Calculated properties

Compound; Space group; Method; Remark; Formation energy [eV per atom]
SrCaSn2As2; P4mm; r2SCAN+rVV10; -; -0.88
Cs4Ge(P2Se6)2; Pca2_1; r2SCAN+rVV10; -; -0.69
MoPdGeSi; Pmn2_1; r2SCAN+D3(BJ)-ATM; -; -0.18
Cs5Hg19; I4/m; r2SCAN; -; -0.25
KNaCd2BiAs; Imm2; LAK; doubtful: it includes the strain energy of another functional's geometry; -0.37
Ga2SnGeS6; Fdd2; revPBE; -; -0.47
Cd2Pb2ZnSe5; R3m; mBEEF; doubtful: it includes the strain energy of another functional's geometry; -0.54
Cu2HgSnS4; I-42m; HSE06; -; -0.39
Tl2PdF5; P4/mmm; r2SCAN; -; -1.76
ScPtGa; P-6m2; PET-MAD-S 1.6 (machine-learned potential); -; -1.09
Pt6In8Si; R-3; r2SCAN+rVV10; -; -0.57
Pd3Ag4; Immm; MS-PBEl; doubtful: it includes the strain energy of another functional's geometry; -0.03
C11H16N2O6Zn; P1; r2SCAN+rVV10; -; -0.49
MoTaO4; P2/m; r2SCAN+rVV10; doubtful: it includes the strain energy of another functional's geometry; -2.33
Zr2RuSi3; P63/mmc; HSE06; -; -0.85
Ni4SnSiO8; F-43m; r2SCAN+rVV10; -; -1.71
Y5PtZn4; P4/mmm; LDA; doubtful: it includes the strain energy of another functional's geometry; -0.45
Pd7Cu4Ga; P-3m1; r2SCAN; -; -0.22
In3UBr2Cl6; C2/m; r2SCAN+U; -; -1.39
cubic cesium calcium bromide; -; r2SCAN+rVV10; -; -2.25
K2CaCl4; I4/mmm; r2SCAN; -; -2.41
Ag3AuS2; R32; r2SCAN; -; -0.12
Pb3ZnSTe3; R3m; TPSS; doubtful: it includes the strain energy of another functional's geometry; -0.36
MnGeF4; R-3m; r2SCAN-L; doubtful: it includes the strain energy of another functional's geometry; -2.22